{"compound": "Ag4AuO4", "space_group": "No. 87", "method": "r2SCAN meta-GGA", "partial DOS of Ag 4d states at E_F per eV and Ag atom": 0.40, "partial DOS of Au 5d states at E_F per eV and Au atom": 0.17, "partial DOS of O 2p states at E_F per eV and O atom": 0.48}
{"compound": "V3Se2S4", "space_group": "P3m1", "method": "r²SCAN+rVV10", "heat of formation [eV per atom]": -0.96}
{"compound": "Ca2Mn3O8", "space_group": "C2/m", "method": "Boltzmann equation in r²SCAN+U", "κ_C/(κ_P + κ_C) at T = 300 K (r2SCAN+U phonon BTE) [%]": 1.76, "mean phonon Γ/ω at 300 K (r2SCAN+U BTE) [%]": 0.77}
{"compound": "Sr2RuNbO6", "space_group": "I4/m", "method": "r2SCAN meta-GGA", "real permittivity ε′ at 633 nm": 10, "absorptive part ε_2 of the complex permittivity for 633 nm light": 1.2}
{"compound": "CsCd2BO3Cl2", "space_group": "No. 155", "method": "r2SCAN meta-GGA", "mass density [g/cm^3]": 3.330, "average nearest-neighbor distance ⟨d_NN⟩ [Å]": 2.028, "lattice parameter a [Å]": 5.287, "unit-cell parameter c [Å]": 30.13, "avg. distance from Cd to its 3 NNs [Å]": 2.174}
{"compound": "PrRh4B4", "space_group": "P42/nmc", "method": "r2SCAN meta-GGA", "zz component of the Rh electric-field-gradient tensor in its principal axis system [×10²¹ V/m²]": -2.89, "Rh quadrupolar asymmetry parameter η_Q": 0.71, "zz component of the B electric-field-gradient tensor in its principal axis system [×10²¹ V/m²]": -0.40, "B quadrupolar asymmetry parameter η_Q": 0.43, "size of the B NMR quadrupolar coupling C_Q [MHz]": 0.392, "highest-frequency B NQR line [MHz]": 0.202}
{"compound": "CeMgCl6", "space_group": "No. 12", "method": "r²SCAN+rVV10 shifted to the HSE06 gap", "zero-frequency electronic refractive index": 1.90, "high-frequency dielectric constant": 3.61, "refractive index at 589 nm": 2.00, "birefringence in the long-wavelength limit": 0.095, "double refraction for 589 nm light": 0.136, "Abbe coefficient": 8.7}
{"compound": "MgIr3", "space_group": "No. 44", "method": "r2SCAN meta-GGA", "remark": "metallic, and in good metals electrons carry most of the heat", "B/G": 1.98, "compressional wave velocity [km/s]": 5.11, "transverse sound velocity [km/s]": 2.81, "mean acoustic wave velocity [km/s]": 3.13, "Debye temperature (Θ_D) [K]": 383, "theoretical minimum κ_L [W m-1 K-1]": 1.0}
{"compound": "GaBiSe2Te", "space_group": "No. 156", "system": "biaxial ε_∥ = +0.8%, (0001) plane", "method": "PBEsol+D3(BJ)", "density of states N(E) averaged over approximately E_F ± 0.2 eV [states/eV per atom]": 0.079}
{"compound": "Zr2VNi9", "space_group": "No. 123", "method": "r²SCAN+SOC", "magneto-crystalline anisotropy energy density K_MCA [MJ/m³]": -0.050, "MAE [meV per magnetic atom]": -0.046, "total spin magnetisation (μ₀M_spin) [T]": 0.11}
{"compound": "NbNi2Pt8", "space_group": "No. 12", "method": "r2SCAN meta-GGA", "size of the Ni NMR quadrupolar coupling C_Q [MHz]": 16.0, "highest-frequency Ni NQR line [MHz]": 8.36}
{"compound": "K2PaF6", "space_group": "P-62m", "method": "r2SCAN meta-GGA", "Pa-projected spin moment magnitude from a calculation with spin-orbit coupling [μ_B]": 0.74}
{"compound": "Mo3Al2", "space_group": "P4/mbm", "method": "HSE06 hybrid DFT", "density of states N(E) averaged over approximately E_F ± 0.2 eV [states/eV per atom]": 0.588}
{"compound": "V10Ge3Si3", "space_group": "Fmm2", "method": "r2SCAN meta-GGA", "mass density [g/cm^3]": 6.35, "cohesive energy of the solid [eV per atom]": 5.06, "electronic DOS g(E_F) [per eV per atom]": 0.48}
{"compound": "lanthanum yttrium oxide (100)/YAG(110) interface", "method": "r²SCAN+rVV10 with HSE06 band edges", "valence band offset ΔE_v (positive if lower in Y3Al5O12) [eV]": 0.55}
{"compound": "Ti2FeGa", "space_group": "No. 123", "method": "r2SCAN meta-GGA", "CIE 1976 lightness": 77, "CIELAB a*": 0.00, "CIELAB b*": 1, "metric chroma C*_ab": 1}